Calculated properties

| Compound | Space group | Method | Remark | Result |
|---|---|---|---|---|
| monoclinic Cd6MgMnS4Se4 | P2/m, monoclinic | DFT-HSE06 | another spin order may be lower | net magnetic moment 5.00 μB/formula unit |
| hexagonal GdHgGa | P6_3/mmc, hexagonal | DFT-r2SCAN | another spin order may be lower | net moment 7.52 μB/formula unit |
| orthorhombic Pr3GaGe3 | Imm2, orthorhombic | DFT-r2SCAN | 4f moments left out | total magnetic moment 0.00 μB/formula unit |
| monoclinic NdH2O2Cl | P2_1/m, monoclinic | PBEsol+U+SOC | other calculations of this phase find no net moment | total magnetic moment per formula unit 2.96 μB |